At the r²SCAN shifted to the HSE06 gap level, La3AgGeS7 (space group P63) shows an E_onset (direct absorption, α = 1/μm) of 3.23 eV, a calculated onset energy in excess of the band gap Eg of 0.41 eV, an E_onset (direct absorption, α = 10/μm) of 3.63 eV, an absorption coefficient at 589 nm from direct transitions of 0.00 per μm and a limiting efficiency of a 0.5-micrometre-thick solar cell based on the direct absorption spectrum of 2.8 %.
At the r²SCAN level, ZnSe (space group R3m) (remark: signs depend on the cell's orientation) shows an optical-phonon contribution to the Pockels tensor element r33 of -0.27 pm/V, an optical-phonon contribution to the Pockels tensor element r13 of 0.19 pm/V, an optical-phonon contribution to the Pockels tensor element r51 of 0.18 pm/V and an optical-phonon contribution to the Pockels tensor element r22 of -0.05 pm/V.
At the HSE06+SOC level, p-type conduction in HfIr3B4 (space group P63/m) shows a Seebeck coefficient (1e+18 cm⁻³ doping, 900 K) of 2 uV/K, a Seebeck coefficient (1e+19 cm⁻³ doping, 900 K) of 2 uV/K, a Seebeck coefficient (1e+20 cm⁻³ doping, 900 K) of 1 uV/K and a Seebeck coefficient (1e+21 cm⁻³ doping, 900 K) of -5 uV/K.
According to r²SCAN-L, an isolated sheet of SnPt2Se6 has a valence band maximum below the vacuum level of 5.94 eV.
At the HSE level, BaCdAs2O7 (space group P-1) shows an electronic contribution to the dielectric constant of 3.11, a refractive index n of 1.76, a linear birefringence of 0.034, a sub-bandgap reflectance of 0.076 and an αe of 15.9 Å³ per formula unit.
At the SevenNet-l3i5 (machine-learned potential) level, MoRh (space group P4/mmm) shows an average volume per atom of 15.0 A^3/atom.
At the r²SCAN level, Nb4MnPt5 (space group P4/mmm) shows a worst-axis ρ0λ of 32.9 ×10⁻¹⁶ Ω m².
According to r²SCAN+rVV10, C13H14Cl2N2Zn (space group P21/m) has an elastic modulus c11 of 13.0 GPa, an elastic modulus c12 of 11.5 GPa, an elastic modulus c13 of 9.6 GPa, an elastic modulus c22 of 26.7 GPa, an elastic modulus c23 of 7.8 GPa and an elastic modulus c33 of 18.6 GPa.